PET-OMat-S (machine-learned potential) gives LuLaO3 (space group Pnma) a unit cell volume of 293.7 Å³ and a number of atoms in the cell of 20.

GGA-PBEsol predicts that BaSrMg2Ag2 (space group Fmm2) has a conventional cell volume of 692.6 Å³ and a number of formula units Z of 4.